AlCr5 (space group No. 123) | r2SCAN (remark: doubtful) | electronic density of states near the Fermi level (within about 0.2 eV) 0.130 states/eV per atom | spin polarization ratio near the Fermi energy -62.02 % | maximum atom-resolved spin moment 2.659 μB